Simulation summary

crystal & space group & theory & result \\
\hline
monoclinic HfNbSi4C6 & Cm & PBEsol & unit cell volume (Z = 2) 281.3 Å³ \\
rock-salt LuSe & Fm-3m & SOGGA & unit cell volume 169.9 Å³; number of atoms in the cell 8 \\
Hf3Zr3VBi2 & P-62m & HSE06 & volume of the conventional unit cell (Z = 1) 200.3 Å³ \\
cubic ZrN & - & LDA & volume of the unit cell (8 atoms) 92.65 Å³; volume per atom 11.58 Å³ \\
Al2TeSe2 & P1 & r²SCAN & cell volume V (Z = 2) 277.9 Å³; volume per atom 27.79 Å³ \\
tetragonal ThSn2GeO8 & I-42m & r²SCAN & volume of the conventional unit cell (Z = 2) 294.5 Å³ \\
cubic Ga4PBi3 & P-43m & PBEsol & volume of the unit cell 227.1 Å³; number of atoms in the cell 8; volume per atom 28.38 Å³ \\
trigonal Sc4Pt2Cu3 & P-3m1 & r²SCAN & volume of the unit cell 153.9 Å³; number of atoms in the cell 9 \\
rhombohedral La2MnFeO6 & R-3 & HSE06 & unit cell volume (hexagonal axes) 353.7 Å³; number of formula units Z 3 \\
monoclinic ordered Sc0.6Al0.4N & C2/m & MACE-MPA-0 (machine-learned potential) & unit-cell volume (20 atoms) 208.3 Å³ \\
orthorhombic Cs2SrClI3 & Immm & PBEsol & unit cell volume 680.8 Å³; number of atoms in the cell 14; volume per atom 48.63 Å³ \\
rhombohedral Rb3K3TeS2Se3 & R3 & HSE06 & unit cell volume (hexagonal axes, Z = 3) 1359 Å³ \\